Calculated properties

When amorphous hafnium titanium aluminum oxide (Ti/(Hf+Ti+Al) = 0.27, Al/(Hf+Ti+Al) = 0.22) is calculated with r²SCAN with HSE06's shift (remark: a learned potential made the glass), the calculated Tauc gap is 4.286 eV and the refractive index at 633 nm is 2.096.
We ran r2SCAN on rhombohedral FeCrO$_3$ (R$\bar{3}$, No. 148) and found that its largest atomic moment is 3.77 μB, its magnetisation is 0.47 T and its lead of parallel spins over the best other order is -209 meV per magnetic atom.
When tetragonal ZrOTe (P4/nmm, No. 129) is calculated with r²SCAN+rVV10, the rms displacement at 298 K (Zr, c) is 0.090 Å, the rms displacement at 298 K (Zr, perpendicular to c) is 0.065 Å, the rms displacement at 298 K (O, c) is 0.091 Å, the rms displacement at 298 K (O, perpendicular to c) is 0.071 Å, the rms displacement at 298 K (Te, c) is 0.088 Å and the rms displacement at 298 K (Te, perpendicular to c) is 0.089 Å.
We ran r2SCAN on Mg3Hf2TiN6 (C2/m) and found that its nearest neighbours (Ti–N) is 2.11 Å, its nearest neighbours (Hf–N) is 2.16 Å and its nearest neighbours (Mg–N) is 2.19 Å.
We ran r²SCAN+rVV10 on the P (010) (Cmce)/Bi$_2$Se$_3$ (0001) (R$\bar{3}$m) interface and found that its work of separation is 0.29 J/m², its shortest distance across is 3.37 Å and its interface dipole is -0.12 eV.
When monoclinic gadolinium disilicate (Gd$_2$Si$_2$O$_7$) (C2/m, No. 12) is calculated with r²SCAN, with HSE06's ε∞, the highest vibration at Γ, with the longitudinal shift is 1129 cm⁻¹.
We ran HSE06 on a (101)-oriented tetragonal CuInGa$_4$Se$_8$ surface (P$\bar{4}$2m, No. 111) (Se termination above Se and Ga, from the bulk band edges) and found that its surface electron affinity is 4.6 eV.
When monoclinic CsRbCu$_4$V$_2$S$_8$ (Pm, No. 6) is calculated with HSE06, the density is 3.523 g/cm³, the mean distance to the nearest neighbour is 2.363 Å, the lattice constant a is 5.456 Å, the lattice constant b is 7.582 Å, the lattice constant c is 9.821 Å and the β of the conventional cell is 105.5 °.
We ran r2SCAN on rhombohedral NaFe$_4$As$_2$ (R$\bar{3}$m, No. 166) and found that its shear modulus is 33 GPa and its Young's modulus is 85 GPa.
When tetragonal Ti$_2$GaSb$_3$ (P$\bar{4}$m2, No. 115) is calculated with r2SCAN, the band centre from the Fermi level (filled shells, Sb 5s) is -9.39 eV, the electrons per atom (filled shells, Sb 5p) is 3.4 and the band centre from the Fermi level (filled shells, Sb 5p) is -3.09 eV.
When hexagonal MoNiCu (P$\bar{6}$m2, No. 187) is calculated with r2SCAN, the density of states within about 0.2 eV of the Fermi level is 0.374 states/eV per atom and the mean Fermi velocity is 4.634 10⁵ m/s.
We ran r²SCAN+rVV10 on orthorhombic Sn$_5$SbSe$_7$ (Cmcm, No. 63) and found that its volume is 27 Å³/atom.
We ran r2SCAN on Hf6NbIr5 (Cmmm) and found that its electrons per atom (filled shells, Hf 5d) is 2.9, its band centre from the Fermi level (filled shells, Hf 5d) is -3.23 eV, its electrons per atom (filled shells, Nb 4d) is 4.7, its band centre from the Fermi level (filled shells, Nb 4d) is -1.51 eV, its electrons per atom (filled shells, Ir 5d) is 7.9 and its band centre from the Fermi level (filled shells, Ir 5d) is -3.58 eV.
When monoclinic Ag$_5$V$_{12}$O$_{32}$ (Cm, No. 8) is calculated with r²SCAN+U, the magnetisation is 0.019 T and the spin polarisation at Fermi level is 100 %.
When triclinic C$_{13}$H$_{16}$Br$_2$Zr (P$\bar{1}$, No. 2) is calculated with r²SCAN+rVV10, the field gradient Vzz (Zr) is -4.17 ×10²¹ V/m², the field gradient's asymmetry (Zr) is 0.40, the quadrupole coupling size (Zr) is 17.8 MHz and the highest NQR line (Zr) is 5.18 MHz.
When C19H12BrN3O2 (P-1) is calculated with r²SCAN+rVV10, the calculated band gap is 1.5 eV.
We ran HSE06+D3 on rhombohedral LuH$_2$Br (R$\bar{3}$m, No. 166) and found that its calculated band gap is 2.4 eV.
We ran r2SCAN on rhombohedral Nb$_2$Mn$_3$Ge (R$\bar{3}$m, No. 166) and found that its bulk modulus is 127 GPa.
We ran PBEsol on monoclinic NaK$_2$Rb$_2$F$_5$ (C2/m, No. 12) and found that its volume is 19 Å³/atom.
We ran r2SCAN on rhombohedral Cs$_2$Rb$_2$BeAsP (R3m, No. 160) ((0001) biaxial strain, ε = +1.5%) (remark: doubtful) and found that its static permittivity is 9.
We ran r2SCAN on TaNb2O7F (Cmmm) (remark: has imaginary modes) and found that its electronic permittivity is 5.73, its refractive index is 2.39, its birefringence is 0.532, its reflectance below the gap is 0.169, its electronic polarisability is 19.4 Å³ per formula unit and its highest polar longitudinal frequency is 958 cm-1.
We ran r²SCAN shifted to the HSE06 gap on TaNbO4 (C2/m) and found that its refractive index at 589 nm (along b) is 1.99, its refractive index at 589 nm (at 14° from a) is 2.10 and its refractive index at 589 nm (at 36° from c) is 3.51.
When rhombohedral La$_2$Cu$_6$Ti$_7$TaO$_{24}$ (R$\bar{3}$, No. 148) is calculated with r2SCAN, the energy of formation is -2.7 eV/atom.
We ran r²SCAN+rVV10 on monoclinic Pd$_2$RhSe$_6$ (C2/m, No. 12) and found that its interband ε2 (3 eV) is 14 and its interband ε2 (5 eV) is 4.9.